hexagonal Kr (P6_3/mmc, No. 194), pressurized to 3 GPa by rVV10 -> lowest zone-centre optic mode frequency (negative when imaginary) 47.64 cm⁻¹
tetragonal YScNb2Ge2 (P4mm, No. 99) by r²SCAN -> bulk resistivity × MFP, c direction 11.21 10⁻¹⁶ Ω m²
tetragonal Zr2Ni2AlSb (I-42d, No. 122), 300 K by r²SCAN -> phonon thermal conductivity 12 W/mK, phonon thermal conductivity of the isotopically pure crystal 12 W/mK, lattice contribution to the thermal conductivity with 100 nm grains 7.0 W/mK, lattice contribution to the thermal diffusivity 5.7 mm²/s, CV per unit volume 2.10 MJ/(m³ K), specific-heat-weighted anharmonic phonon linewidth in percent of frequency 0.56
SrCaZnP2 (Cmc21) by r²SCAN -> bulk modulus K 55 GPa
orthorhombic K3Al2Sb3 (Cmcm, No. 63) by r²SCAN+rVV10 -> distance between the nearest aluminum and antimony atoms 2.65 Å, distance between the nearest potassium and antimony atoms 3.41 Å
RbK2I3 (P-3m1) by GGA-PBEsol -> lowest zone-centre optic mode frequency (negative when imaginary) 40.27 cm⁻¹, average ε∞ 2.927, long-wavelength index of refraction (isotropic average) 1.711, birefringence Δn (ne − no) 0.001
rhombohedral RbPtF6 (R-3, No. 148), with the lattice vectors of KPtF6 by r²SCAN -> avg. NN distance rNN 2.016 Å, mean distance between the rubidium site and the 12 closest atoms 2.903 Å
hexagonal LaPt4Al6 (P-6m2, No. 187) by r²SCAN -> formation energy -1.1 eV atom⁻¹
a-Al40O60 (at.%), Pt interstitial, site average by HSE (remark: this method missed its lab check; a learned potential made the glass) -> ε_vert(+1→0) − E_VBM 4.15 eV, vertical trap depth below the conduction band edge for q = +1 → 0 1.32 eV, ε_vert(0→+1) − E_VBM 0.73 eV, vertical trap depth below the conduction band edge for q = 0 → +1 4.74 eV, ε_vert(-1→0) − E_VBM 2.48 eV, vertical trap depth below the conduction band edge for q = -1 → 0 2.98 eV
monoclinic FeP3O11 (C2/c, No. 15), 600 K by r²SCAN+U -> median mean free path of heat-carrying phonons 5.7 nm, median phonon group velocity (heat-carrying modes) 2.5 km s⁻¹, median phonon scattering time for heat-carrying modes 2.4 ps
monoclinic BiTeO4 (C2, No. 5) by GW (G0W0 from r²SCAN) -> computed VBM–CBM gap 4.2 eV
tetragonal Rb2AgCuCl6 (I4/mmm, No. 139) by r²SCAN+U+rVV10 -> 3p orbital population per Cl atom (occupied states) 5.6, DOS-weighted average of E − EF over occupied Cl 3p states -2.40 eV
Rb3U2O7 (Cmcm) by r²SCAN+U -> spontaneous magnetization 0.054 T
rhombohedral NiAuS2 (R-3m, No. 166) by r²SCAN -> maximum magnetic moment on an individual atom 0.81 μB, spontaneous magnetization 0.00 T, absolute value of the spin polarization at EF 0.00 %, energy by which FM order is favored over the best competing order -8 meV per magnetic atom
orthorhombic NaAg2CuCl5 (Cmc2_1, No. 36) by r²SCAN+U+rVV10 -> 4d-projected local density of states at the Fermi level per eV per silver atom 0.30, 3d-projected local density of states at the Fermi level per eV per copper atom 0.72, 3p-projected local density of states at the Fermi level per eV per chlorine atom 0.23
monoclinic RuIr2Te6 (C2/m, No. 12) by r²SCAN, from the elastic constants -> vL (polycrystal) 4.25 km s⁻¹, polycrystalline shear wave velocity vs 2.47 km s⁻¹, ΘD (elastic) 280 K
BaLaSe2F (P4/nmm) by r²SCAN+rVV10 -> formation energy relative to the convex hull 115 meV/atom, atomization energy per atom 5.42 eV atom⁻¹, calculated density 5.36 g/cm³
Ra2LaAsO6 (Fm-3m) by GGA-PBEsol -> formation energy -2.6 eV atom⁻¹
anatase TiO2, N dopant on an O site paired with a N dopant on an O site by r²SCAN (remark: a level of N_O–N_O may be missing) -> metastable E(2-/-) - E_VBM 1.17 eV
monoclinic V3Al2 (C2/c, No. 15) by r²SCAN -> color coordinate L* 80, color coordinate a* 0.00, CIELAB b* (+ yellow, − blue) 1, C*ab 1
orthorhombic In5As2Sb3 (Imm2, No. 44) by BEEF-vdW -> lowest zone-centre optic mode frequency (negative when imaginary) 35.38 cm⁻¹
trigonal RhSeF (P3m1, No. 156) by r²SCAN + spin-orbit coupling (remark: The undoped crystal's own electrons and holes change the coefficient by 10 μV/K or more up to 10¹⁸ per cm³ at 900 K, and the second set's often at heavier doping and lower temperature too. Those values hang on the gap, and on giving electrons and holes the same relaxation time. r2SCAN usually makes a gap too narrow. HSE06 gives these bands a gap of 1.67 eV) -> Seebeck coefficient S (undoped, DOS scattering, 600 K) 304 uV/K, Seebeck coefficient S (undoped, DOS scattering, 900 K) 218 uV/K
CrPt2Ni2 (C2/m), on the lattice of WPt2Ni2 by r²SCAN -> lowest zone-centre optic mode frequency (negative when imaginary) 113.2 cm⁻¹
tetragonal SrCuAl2Si (I4mm, No. 107) by r²SCAN -> electric field gradient (EFG) Vzz at strontium nuclei 3.28 ×10²¹ V/m², quadrupole asymmetry parameter for strontium 0.00, size of the Sr NMR quadrupolar coupling CQ 24.2 MHz, highest-frequency Sr NQR line 4.04 MHz, electric field gradient (EFG) Vzz at copper nuclei -1.60 ×10²¹ V/m², quadrupole asymmetry parameter for copper 0.00
Co2Te3O7(SeO3) (Pnma) by r²SCAN+U -> formation energy relative to the convex hull 0.0 meV/atom, calculated density 5.30 g/cm³, formation energy with SOC -1.173 eV atom⁻¹
monoclinic Cs3YAc2Se6 (C2/m, No. 12) by r²SCAN+rVV10 -> formation energy relative to the convex hull 13 meV/atom, atomization energy per atom 4.62 eV atom⁻¹, calculated density 5.43 g/cm³, formation energy with SOC -2.069 eV atom⁻¹
hexagonal ScTe (P-6m2, No. 187) by r²SCAN+rVV10 -> 3d-projected local density of states at the Fermi level per eV per scandium atom 0.56, 5s-projected local density of states at the Fermi level per eV per tellurium atom 0.002, 5p-projected local density of states at the Fermi level per eV per tellurium atom 0.023
orthorhombic BaTiO3 (C222_1, No. 20) by r²SCAN -> formation energy relative to the convex hull 6 meV/atom, atomization energy per atom 6.45 eV atom⁻¹, calculated density 5.81 g/cm³; vs lab value: BaTiO3 (P4mm): density = 5.9 g/cm³ (single crystal, given as specific gravity)
tetragonal MnTiO4 (I-4m2, No. 119) by r²SCAN+U -> formation energy -2.5 eV atom⁻¹
Y2PdIn (P4/mmm) by r²SCAN -> 4d orbital population per Y atom (occupied states) 2.0, DOS-weighted average of E − EF over occupied Y 4d states -2.18 eV, 4d orbital population per Pd atom (occupied states) 9.3, DOS-weighted average of E − EF over occupied Pd 4d states -3.39 eV, 5s orbital population per In atom (occupied states) 1.2, DOS-weighted average of E − EF over occupied In 5s states -5.73 eV
Fe2Mo3O12 (Pbcn) by r²SCAN+U+rVV10 -> atomic volume 16 Å³/atom
TaRu2Pt (P4/mmm), (212) surface by r²SCAN -> γ_surf 2.9 J/m2